crystal  symmetry  theory  result
orthorhombic KMgPO4  Pna21  r2SCAN  volume of the conventional unit cell 415.2 Å³; number of formula units Z 4; volume per atom 14.83 Å³
trigonal Hf2MoCN2  P3m1  PET-OMat-S (machine-learned potential)  unit cell volume 68.54 Å³; number of atoms in the cell 6
cubic In  I-43d  r2SCAN  unit cell volume 318.4 Å³; number of atoms in the cell 12
Ga4PAs2Sb  I-4  PBEsol  volume of the conventional unit cell 373.3 Å³; number of formula units Z 2
monoclinic GeSH2  Cm  rev-vdW-DF2  cell volume V (8 atoms) 157.4 Å³
trigonal SnGe5Si2  P3m1  r2SCAN+SOC  cell volume V (8 atoms) 187.7 Å³
LiGeP  R3m  LDA  cell volume V (hexagonal axes) 163.3 Å³; number of atoms in the cell 9
rhombohedral Hf2ZnAl3  R-3m  r2SCAN  unit cell volume (hexagonal axes, Z = 3) 301.1 Å³
trigonal KNpVBr6  P-31c  r2SCAN+U+rVV10  volume of the conventional unit cell 611.3 Å³; number of formula units Z 2
hexagonal Ti5Ge3  P63/mcm  r2SCAN+D4  volume of the conventional unit cell (16 atoms) 254.7 Å³; volume per atom 15.92 Å³
trigonal Pd2CuGa6  P-3m1  r2SCAN  unit cell volume 151.2 Å³; number of formula units Z 1
monoclinic TaNbS4  P2/m  optB88-vdW  unit cell volume 118.3 Å³; number of formula units Z 1
cubic TiO2  Fd-3m  PET-MAD-S 1.6 (machine-learned potential)  unit cell volume 579.7 Å³; number of formula units Z 8; volume per atom 24.16 Å³
NaCl-type YSe  -  LDA  unit cell volume (8 atoms) 181.0 Å³
cubic SnGe  F-43m  r2SCAN  unit-cell volume 230.1 Å³; number of formula units Z 4; volume per atom 28.76 Å³
hexagonal Hf2GeN  P63/mmc  r2SCAN+rVV10  volume of the conventional unit cell (8 atoms) 120.2 Å³; volume per atom 15.02 Å³